Computed values

crystal; space group; theory; unit-cell volume (Z = 2) [Å³]
Mg2NaCs2H7; I4/mmm; r2SCAN+rVV10; 372.0